DFT (r2SCAN) run on Ag5 Al7 La1 [Imm2] finished: absorption cross section per particle volume (C_abs/V) for a small sphere immersed in water, 400 to 700 nm = 11 μm²/μm³, absorption cross section per particle volume (C_abs/V) for a small sphere immersed in water, 700 to 1350 nm = 4.0 μm²/μm³
DFT (r2SCAN) run on As1 Pd1 Yb1 [P-62m] finished: modulus of the Yb atomic spin moment with SO coupling = 0.23 μ_B, net μ_spin (SOC) = 0.27 μB per formula unit
DFT (r2SCAN) run on Mn2TiSe4 [Cm] finished: bulk-to-shear modulus ratio = 1.85, speed of longitudinal sound waves = 4.09 km/s, speed of sound (transverse waves) = 2.29 km/s, Debye velocity = 2.55 km/s, T_D = 275 K, minimum lattice contribution to the thermal conductivity = 0.63 W/(m K)
r²SCAN-L run on Al1 Au3 In1 [P21/m] (remark: doubtful: it includes the strain energy of another functional's geometry) finished: formation energy = -0.21 eV/atom
r²SCAN+rVV10 run on Cu1 Sb4 Y2 [P-4m2] finished: optical reflectivity R at 450 nm = 42 %, optical reflectivity R at 550 nm = 42 %, optical reflectivity R at 633 nm = 49 %, optical reflectivity R at 650 nm = 51 %
DFT (r2SCAN) run on Ba1 Br2 F2 Pb1 [P4mm] finished: Ba-site V_zz = 2.04 ×10²¹ V/m², barium electric field gradient (EFG) asymmetry parameter = 0.00, magnitude of the Ba quadrupole coupling constant = 11.6 MHz, frequency of the uppermost Ba NQR line = 5.81 MHz, Pb-site V_zz = 6.09 ×10²¹ V/m², lead electric field gradient (EFG) asymmetry parameter = 0.00
r²SCAN with HSE06 band edges run on Ag2 Mg1 S4 Sn1 [P-42m], H_i center, in the growth environment that most promotes this defect (remark: further charges may be stable) finished: formation energy (E_F = E_g/2) = 1.10 eV
DD-RSH-CAM with spin-orbit coupling run on Ba1 Lu2 O4 [Pnma] finished: calculated band gap = 6.00 eV